{"compound": "Cs3CaCr2Br9", "space_group": "P-3m1", "method": "r²SCAN+U+rVV10", "convex hull distance ΔE_hull [meV/atom]": 29, "N(EF) [per eV per atom]": 0.08, "γ_bare [mJ/(mol K²)]": 2.7, "theoretical density [g/cm^3]": 4.40}
{"compound": "Ba1 La1 Pd2 Sn4", "space_group": "Amm2, No. 38", "method": "DFT-r2SCAN", "convex hull distance ΔE_hull [meV/atom]": 9, "cohesion energy [eV atom⁻¹]": 4.20, "N(EF) [per eV per atom]": 0.40, "γ_bare [mJ/(mol K²)]": 7.60, "theoretical density [g/cm^3]": 7.50, "formation energy with SOC [eV atom⁻¹]": -0.796}
{"compound": "Fe1 Mn3 Rh4", "space_group": "Pmmm, No. 47", "method": "DFT-r2SCAN", "convex hull distance ΔE_hull [meV/atom]": 1, "cohesion energy [eV atom⁻¹]": 4.91, "N(EF) [per eV per atom]": 0.40, "γ_bare [mJ/(mol K²)]": 7.52, "theoretical density [g/cm^3]": 9.45}
{"compound": "Al11 Pt1 Sr1", "space_group": "C2/m, No. 12", "method": "DFT-r2SCAN", "convex hull distance ΔE_hull [meV/atom]": 78, "cohesion energy [eV atom⁻¹]": 3.87, "N(EF) [per eV per atom]": 0.34, "γ_bare [mJ/(mol K²)]": 10.5, "theoretical density [g/cm^3]": 4.22, "formation energy with SOC [eV atom⁻¹]": -0.251}
{"compound": "Ag1 Rh4 Te8", "space_group": "F-43m, No. 216", "method": "r²SCAN+rVV10", "convex hull distance ΔE_hull [meV/atom]": 71, "cohesion energy [eV atom⁻¹]": 3.95, "N(EF) [per eV per atom]": 0.57, "γ_bare [mJ/(mol K²)]": 17.6, "theoretical density [g/cm^3]": 7.49, "formation energy with SOC [eV atom⁻¹]": -0.374}
{"compound": "Y2IrAu3Al4", "space_group": "P-4m2", "method": "DFT-r2SCAN", "convex hull distance ΔE_hull [meV/atom]": 69, "cohesion energy [eV atom⁻¹]": 4.81, "N(EF) [per eV per atom]": 0.48, "γ_bare [mJ/(mol K²)]": 11.3, "theoretical density [g/cm^3]": 9.39, "formation energy with SOC [eV atom⁻¹]": -0.843}
{"compound": "ZrV", "space_group": "P4/nmm", "method": "DFT-r2SCAN", "convex hull distance ΔE_hull [meV/atom]": 70, "cohesion energy [eV atom⁻¹]": 5.11, "N(EF) [per eV per atom]": 0.93, "γ_bare [mJ/(mol K²)]": 4.38, "theoretical density [g/cm^3]": 6.16}
{"compound": "Al3 C3 Mo4 V2", "space_group": "C2/c, No. 15", "method": "DFT-r2SCAN", "convex hull distance ΔE_hull [meV/atom]": 73, "cohesion energy [eV atom⁻¹]": 5.77, "N(EF) [per eV per atom]": 0.69, "γ_bare [mJ/(mol K²)]": 19.4, "theoretical density [g/cm^3]": 6.53}